DFT results

tetragonal MgTe (space group P4_2/mnm) / PBEsol / unit-cell volume (Z = 4) 278.8 Å³ / volume per atom 34.85 Å³
Mn2NiMgAl4 (space group Pmmm) / PET-OMat-S (machine-learned potential) / unit-cell volume (Z = 1) 112.6 Å³ / volume per atom 14.08 Å³
1T-HfSe2 / LDA / unit-cell volume 70.05 Å³ / number of atoms in the cell 3 / volume per atom 23.35 Å³
hcp Nb (space group P63/mmc) / PBEsol / unit-cell volume (2 atoms) 35.96 Å³